trigonal BeHg$_3$Te$_4$ [P3m1]
functional: SevenNet-0 (machine-learned potential)
cell volume V: 261.1 Å³
number of atoms in the cell: 8

hexagonal F$_2$Mn [P$\bar{6}$m2]
functional: r²SCAN+U
cell volume V: 46.32 Å³
number of formula units Z: 1